DFT results

Rb2PaNp3O12 (space group P-1)
functional: r2SCAN+U
unit-cell volume (18 atoms): 354.1 Å³
volume per atom: 19.67 Å³

CdIn₂GeP₄ (space group I4̄2m)
functional: DFT-HSE06
unit-cell volume (16 atoms): 385.1 Å³

ThIrGe₂Si (space group Imm2)
functional: DFT-r2SCAN
unit-cell volume (10 atoms): 189.7 Å³

nickel arsenide (space group F4̄3m)
functional: revPBE
unit-cell volume (8 atoms): 152.7 Å³

TaNiPt (space group I4mm)
functional: DFT-r2SCAN
unit-cell volume: 87.60 Å³
number of atoms in the cell: 6

HfPtS4 (space group P2/m)
functional: rev-vdW-DF2
unit-cell volume: 120.4 Å³
number of formula units Z: 1

FeCo₅Ga₂ (space group I4/mmm)
functional: r2SCAN+rVV10
unit-cell volume: 183.4 Å³
number of formula units Z: 2

beta-lead(II) oxide
functional: rev-vdW-DF2
unit-cell volume: 157.1 Å³
number of formula units Z: 4

zinc titanium nitride (space group P4̄m2)
functional: DFT-r2SCAN
unit-cell volume (Z = 1): 47.64 Å³

Cd₄S₂SeTe (space group P3m1)
functional: DFT-r2SCAN
unit-cell volume: 228.3 Å³
number of formula units Z: 1

Ir2BiO6 (space group P-31m)
functional: DFT-HSE06
remark: not the ground state
unit-cell volume (Z = 1): 115.7 Å³

Zr₂MnIr₂RhAl₂ (space group P4̄m2)
functional: HSE03
unit-cell volume (8 atoms): 121.4 Å³

AgAl₄ (space group P6̄m2)
functional: DFT-PBEsol
unit-cell volume: 163.3 Å³
number of formula units Z: 2

Mg2Cu (space group Fddd)
functional: DFT-r2SCAN
unit-cell volume: 853.9 Å³
number of atoms in the cell: 48

La6PSb5 (space group C2/m)
functional: PET-OMat-S (machine-learned potential)
unit-cell volume: 810.9 Å³
number of formula units Z: 2

RhSbTe (space group P2₁3)
functional: r2SCAN+rVV10
unit-cell volume: 264.8 Å³
number of formula units Z: 4
volume per atom: 22.07 Å³

Mn₃Al (space group Fm3̄m)
functional: r2SCAN+rVV10
remark: not the ground state; doubtful
unit-cell volume: 230.4 Å³
number of formula units Z: 4

Ti2NbAl2 (space group Pnma)
functional: DFT-r2SCAN
unit-cell volume: 329.4 Å³
number of atoms in the cell: 20
volume per atom: 16.47 Å³

Ta₂WRu (space group F4̄3m)
functional: PET-OMAD-S (machine-learned potential)
unit-cell volume (16 atoms): 254.7 Å³
volume per atom: 15.92 Å³

SiGe7 (space group P-4m2)
functional: GFN1-xTB (tight binding)
unit-cell volume: 192.4 Å³
number of formula units Z: 1

CaAg₂CoF₆ (space group P2₁/c)
functional: r2SCAN+U
unit-cell volume: 275.6 Å³
number of formula units Z: 2
volume per atom: 13.78 Å³

spinel magnesium indium oxide (space group Fd3̄m)
functional: DFT-r2SCAN
unit-cell volume: 715.1 Å³
number of atoms in the cell: 56
volume per atom: 12.77 Å³

SrSn2Sb2 (space group C2/m)
functional: DFT-r2SCAN
unit-cell volume (Z = 2): 328.1 Å³

Rb₂Sr₂Te₂O₉ (space group P3̄m1)
functional: r2SCANh
unit-cell volume (Z = 1): 219.5 Å³
volume per atom: 14.63 Å³